{"formula": "Lu2GeTe", "sg": "R-3m", "xc": "r2SCAN+rVV10", "cell volume V (hexagonal axes) [Å³]": 306.2, "number of formula units Z": 3}